Simulation summary

We ran r2SCAN+U on Na2HgMnCl6 (P21/c) and found that its magnitude of C_Q(Mn) is 9.71 MHz and its highest Mn NQR frequency is 2.63 MHz.

We ran r²SCAN on monoclinic La3AgSn3 (No. 12) and found that its formation enthalpy is -0.81 eV atom⁻¹.